Calculated properties

Li₂Mo₆N₉H in P3m1 | r2SCAN meta-GGA | conventional cell volume: 171.5 Å³ | number of atoms in the cell: 18
CuCN (cuprous cyanide) in P6mm | HSE06 hybrid DFT | conventional cell volume: 55.54 Å³ | number of atoms in the cell: 3
SrPbF₄ in R3̄m | r2SCAN meta-GGA | conventional cell volume (hexagonal axes): 297.3 Å³ | number of formula units Z: 3 | volume per atom: 16.51 Å³
Pd₂AuCu in P4/mmm | MACE-MPA-0 (machine-learned potential) | conventional cell volume (4 atoms): 61.32 Å³ | volume per atom: 15.33 Å³
NaBiS₂ (sodium bismuth sulfide) in I4₁/amd | DFT-LDA | conventional cell volume: 358.5 Å³ | number of formula units Z: 4 | volume per atom: 22.41 Å³
Al₃PSb₂ in Imm2 | DFT (PBEsol) | conventional cell volume: 312.1 Å³ | number of atoms in the cell: 12
GaInAsSb in R3m | PET-OMat-S (machine-learned potential) | conventional cell volume (hexagonal axes): 362.2 Å³ | number of atoms in the cell: 12
La₃Y₃P₂As₄ in C2 | r2SCAN meta-GGA | conventional cell volume (Z = 2): 638.0 Å³
Cu₂InGaS₄ in I4̄ | MACE-MPA-0+D3(BJ) (machine-learned potential) | conventional cell volume: 315.8 Å³ | number of atoms in the cell: 16
RbAgHgSe₂ in I4̄m2 | mBEEF | conventional cell volume (Z = 2): 285.5 Å³
NaPd₄Si₄ in I422 | r2SCAN meta-GGA | conventional cell volume: 314.3 Å³ | number of atoms in the cell: 18
Ru2CoNi2Al3 in R3m | SevenNet-0 (machine-learned potential) | conventional cell volume (hexagonal axes, 24 atoms): 300.6 Å³ | volume per atom: 12.53 Å³
Bi₂Se₂ICl in Pmn2₁ | DFT (PBEsol) | conventional cell volume: 372.9 Å³ | number of atoms in the cell: 12
Ta₃NbO₁₀ in Amm2 | DFT (PBEsol) | conventional cell volume: 482.5 Å³ | number of formula units Z: 2 | volume per atom: 17.23 Å³
GaTeH in P1 | HSE06+D3(BJ) | conventional cell volume: 142.2 Å³ | number of formula units Z: 2 | volume per atom: 23.70 Å³
CsRbMnF₆ in F4̄3m | PBE+U | conventional cell volume: 694.6 Å³ | number of formula units Z: 4
Pb4SeS3 in Pm-3m | DFT-LDA | conventional cell volume: 204.2 Å³ | number of atoms in the cell: 8
TiWCo6 in P-6m2 | SevenNet-l3i5 (machine-learned potential) | conventional cell volume: 93.05 Å³ | number of formula units Z: 1 | volume per atom: 11.63 Å³
SnGeSi₄ in C222₁ | PET-MAD-S 1.6 (machine-learned potential) | conventional cell volume (Z = 4): 546.7 Å³ | volume per atom: 22.78 Å³
TiRuWN3 in P-6 | MACE-MPA-0 (machine-learned potential) | conventional cell volume: 57.83 Å³ | number of formula units Z: 1 | volume per atom: 9.639 Å³
Al₄GaN₅ in Immm | OFR2 | conventional cell volume: 170.3 Å³ | number of formula units Z: 2
Bi₃FeMo₂O₁₂ (bismuth iron molybdate) in C2/c | r²SCAN0 | conventional cell volume (Z = 4): 982.8 Å³
ordered Zr₀.₅Ti₁.₅N in Imma | SevenNet-l3i5 (machine-learned potential) | conventional cell volume: 322.2 Å³ | number of atoms in the cell: 24
Mg₂HfO₄ in C2/m | DFT (PBEsol) | conventional cell volume (14 atoms): 177.2 Å³